Task: estimate the r²SCAN result for Y<sub>2</sub>ScInN<sub>4</sub> (P4/mmm, no. 123).
Answer: volume of the unit cell 107.6 Å³ and number of formula units Z 1

Q: What does r²SCAN give for EuZnAsF (P4/nmm, no. 129)?
A: The cell volume V (Z = 2) is 148.7 Å³ and the volume per atom is 18.59 Å³.

Task: estimate the GGA-PBEsol result for MgCdHg2Se4 (I-42m).
Answer: unit cell volume 447.2 Å³ and number of formula units Z 2

Q: What does HSE give for Cs<sub>9</sub>SrW<sub>5</sub>TcO<sub>24</sub> (P1, no. 1)?
A: The volume of the unit cell (40 atoms) is 1017 Å³.

Q: What does optB88-vdW give for CuAl<sub>5</sub> (P-62m, no. 189)?
A: The unit cell volume (Z = 1) is 95.98 Å³ and the volume per atom is 16.00 Å³.

Q: What does r2SCAN+rVV10 give for Cu4OSe (Cmc21)?
A: The unit-cell volume is 357.4 Å³ and the number of formula units Z is 4.

Q: What does PET-OMat-S (machine-learned potential) give for V2CoAl (Immm)?
A: The cell volume is 100.8 Å³ and the number of formula units Z is 2.

Task: estimate the LDA+U result for VBr<sub>2</sub> (P-3m1, no. 164) (remark: not the ground state).
Answer: unit cell volume 73.25 Å³, number of formula units Z 1 and volume per atom 24.41 Å³

Q: What does MACE-MPA-0 (machine-learned potential) give for Hf<sub>2</sub>AgPdCu<sub>2</sub> (I4/mmm, no. 139)?
A: The unit cell volume (Z = 4) is 399.6 Å³ and the volume per atom is 16.65 Å³.

Task: estimate the MACE-MPA-0 (machine-learned potential) result for Sc<sub>2</sub>Cu<sub>2</sub>In (P4/mbm, no. 127).
Answer: cell volume (10 atoms) 184.5 Å³ and volume per atom 18.45 Å³

Q: What does r²SCAN give for LiAg<sub>2</sub>VO<sub>4</sub> (Pmn2<sub>1</sub>, no. 31)?
A: The unit cell volume is 211.5 Å³, the number of formula units Z is 2 and the volume per atom is 13.22 Å³.

Task: estimate the rev-vdW-DF2 result for Sn<sub>2</sub>Te<sub>3</sub> (R-3m, no. 166).
Answer: volume of the unit cell (hexagonal axes) 475.1 Å³, number of atoms in the cell 15 and volume per atom 31.67 Å³